## NiCuZnAl intermetallic [#99]
DFT (r2SCAN) results
Re(ε) at 633 nm: -5.2
imaginary part of the dielectric function at 633 nm: 7.7

## Ti$_{4}$N$_{3}$ (titanium nitride) [#139]
DFT (r2SCAN) results
Re(ε) at 633 nm: -5.0
imaginary part of the dielectric function at 633 nm: 17

## FeAgZn2 [P4/mmm]
DFT (r2SCAN) results
Re(ε) at 633 nm: -6.8
imaginary part of the dielectric function at 633 nm: 23

## HfTiRu$_{2}$ intermetallic [#123]
DFT (r2SCAN) results
Re(ε) at 633 nm: 19
imaginary part of the dielectric function at 633 nm: 32

## BaSrCa2Pd [P4/mmm]
DFT (r2SCAN) results
Re(ε) at 633 nm: -4.5
imaginary part of the dielectric function at 633 nm: 7.9

## La$_{5}$Rh$_{2}$Ge$_{5}$ (lanthanum rhodium germanide) [#12]
DFT (r2SCAN) results
Re(ε) at 633 nm: 3.1
imaginary part of the dielectric function at 633 nm: 15

## LaRhIr$_{2}$Al$_{4}$ intermetallic [#166]
DFT (r2SCAN) results
Re(ε) at 633 nm: 1.5
imaginary part of the dielectric function at 633 nm: 15

## Ba$_{6}$Pd$_{2}$Ag intermetallic [#162]
DFT (r2SCAN) results
Re(ε) at 633 nm: -6.1
imaginary part of the dielectric function at 633 nm: 7.9